Simulation summary

* Rb3PbMg2F9 (P-3m1): r2SCAN unit cell volume 235.8 Å³, number of formula units Z 1
* CoPt$_2$Cu$_4$ intermetallic (Immm): r2SCAN cell volume (Z = 2) 178.1 Å³, volume per atom 12.72 Å³
* europium iridium carbide (EuIr$_4$C$_4$) (P4$_2$/nmc): PBE+U conventional cell volume (Z = 2) 272.5 Å³
* cesium strontium plutonium oxide (Cs$_4$SrPu$_3$O$_{12}$) (Im$\bar{3}$m): r2SCAN unit cell volume 690.8 Å³, number of formula units Z 2
* Zr$_2$Ru$_3$Ni intermetallic (R$\bar{3}$m): r2SCAN cell volume (hexagonal axes, 18 atoms) 282.5 Å³, volume per atom 15.70 Å³
* Ag5AuSc2Sb4S12 (P-1): r2SCAN+rVV10 cell volume V (Z = 1) 597.4 Å³
* indium gallium telluride (InGaTe$_2$) (P$\bar{6}$m2): PET-OMAD-S+D3(BJ) (machine-learned potential) conventional cell volume 242.3 Å³, number of atoms in the cell 8, volume per atom 30.29 Å³
* Pt$_5$Au intermetallic (Cmmm): MACE-MPA-0 (machine-learned potential) unit cell volume (Z = 2) 192.2 Å³